{"compound": "GaGeSe", "space_group": "#166", "system": "neutral gallium on the germanium site, 24-atom cell, chemical potentials of the pure elements", "method": "PBEsol+D3(BJ)", "formation energy E_f [eV]": 0.53}
{"compound": "Sr₂LaGa₄", "space_group": "#71", "method": "r2SCAN", "density of states at the Fermi level [per eV per atom]": 0.55}
{"compound": "Cd₃AlGa₂Bi₃Te₃", "space_group": "#9", "method": "PBEsol", "formation enthalpy [eV/atom]": -0.14}
{"compound": "YTa₃C₄", "space_group": "#65", "method": "r2SCAN", "formation enthalpy [eV/atom]": -0.63}
{"compound": "Mg₂TiTa₂N₆", "space_group": "#12", "method": "r2SCAN", "hole effective mass along [100] [m₀]": 0.34, "effective hole mass parallel to b [m₀]": 0.36, "out-of-plane hole effective mass (⊥ ab) [m₀]": 5.1}
{"compound": "Ba4ZrSe6", "space_group": "R-3c", "method": "r2SCAN+rVV10", "shear modulus [GPa]": 25.6, "tensile modulus [GPa]": 64.2, "transverse contraction ratio": 0.25, "crystallographic density Dx [g/cm³]": 5.33, "bulk modulus (K) [GPa]": 42.8, "universal anisotropy": 0.17}
{"compound": "Zn₁₄GaAl", "space_group": "#123", "method": "r2SCAN", "reflectance dip wavelength [nm]": 470, "reflectivity at the bottom of the spectral dip [%]": 72}
{"compound": "InGa₄", "space_group": "#69", "method": "r2SCAN", "reflectivity at 450 nm [%]": 92, "reflectivity at 550 nm [%]": 91, "reflectivity at 633 nm [%]": 90, "reflectivity at 650 nm [%]": 91}
{"compound": "La2CrMoO8", "space_group": "C2", "method": "r2SCAN", "remark": "doubtful", "me* [m₀]": 2.37}
{"compound": "TiPt₄Al", "space_group": "#65", "system": "+3% isotropic strain within the (001) plane", "method": "PBEsol", "electronic DOS in a window of about ±0.2 eV centered on the Fermi energy [states/eV per atom]": 0.426, "strain energy [meV per atom]": 14.43, "⟨σ∥⟩ (tension positive) [GPa]": 4.965}
{"compound": "BaYPd₈B₂", "space_group": "#191", "system": "(0001) facet", "method": "r2SCAN", "surface energy per unit area [J/m²]": 1.14}
{"compound": "Ba₂CaCuV₂F₁₄", "space_group": "#15", "method": "r2SCAN+U", "electric field gradient Vzz at V [×10²¹ V/m²]": -8.37, "ηQ(V)": 0.32, "magnitude of the V quadrupole coupling constant [MHz]": 10.5, "highest ν_NQR(V) [MHz]": 2.23}
{"compound": "MnCoSn₄", "space_group": "#87", "method": "r2SCAN", "crystallographic density Dx [g/cm³]": 8.06, "decomposition energy (negative if stable) [meV per atom]": 136, "E_coh [eV/atom]": 3.43, "DOS at EF [per eV per atom]": 0.22}
{"compound": "CaAlNO", "space_group": "Pmc21", "method": "PBEsol", "average volume per atom [Å3/atom]": 13.2}
{"compound": "Ce2Rh2Ga", "space_group": "P-1", "method": "r2SCAN", "volume dependence of the magnetic moment, ∂ln m/∂ln V": 9.78, "bulk modulus (K) [GPa]": 85.8}
{"compound": "BaNiGe3", "space_group": "I4mm", "method": "r2SCAN", "remark": "metallic, and in good metals electrons carry most of the heat", "ratio of bulk to shear moduli (K/G)": 1.65, "longitudinal wave speed cL [km/s]": 4.52, "transverse wave speed cT [km/s]": 2.61, "average elastic wave velocity vm [km/s]": 2.90, "Debye characteristic temperature [K]": 317, "minimum lattice thermal conductivity [W/mK]": 0.73}